Calculated properties

Ni3AuIn2 (P-6m2), neutral In vacancy (9-fold site), 36-atom cell, from the pure elements
functional: PBEsol
defect formation enthalpy ΔH$_f$: 3.05 eV

film of FePt (101) (P4/mmm) on Si$_2$N$_2$O (110) (Cmc2$_1$)
functional: r²SCAN+rVV10
minimum interfacial distance: 1.95 angstrom
interface dipole potential step ΔV: -0.478 eV